AuAgSbTe3 (space group P2_1/m) by r²SCAN+rVV10 -> states at the Fermi level 0.38 per eV per atom
Ba4CaMg5 (space group P4/mmm) by DFT-r2SCAN -> permittivity at 633 nm (ε1) -2.6, permittivity at 633 nm (ε2) 13
CaGe3Te4(11-20) surface (space group R3m) by r²SCAN+rVV10 -> surface ionization energy 4.92 eV
Ge (germanium), Sn on a lattice site complexed with the H interstitial by DFT-HSE06 -> metastable transition level above valence band (+1/0) 0.56 eV, metastable transition level below conduction band (+1/0) 0.18 eV, metastable transition level above valence band (0/-1) 0.25 eV, metastable transition level below conduction band (0/-1) 0.50 eV